First-principles data

Q: What does r2SCAN meta-GGA give for orthorhombic Ga₂AlBP₄ [Amm2]?
A: The lowest zone-centre optic mode frequency (negative when imaginary) is 90.36 cm^-1.

Q: What does MACE-MPA-0+D3(BJ) (machine-learned potential) give for monoclinic Cs₂AcLaS₃O [Pm]?
A: The lowest zone-centre optic mode frequency (negative when imaginary) is 34.22 cm^-1.